1T-HfS2 in P-3m1, Hf vacancy | r2SCAN+rVV10 with HSE06 band edges | transition level above valence band (+2/0) 0.24 eV | transition level below conduction band (+2/0) 1.62 eV | transition level above valence band (0/-2) 1.10 eV | transition level below conduction band (0/-2) 0.76 eV | transition level above valence band (-2/-4) 1.58 eV | transition level below conduction band (-2/-4) 0.27 eV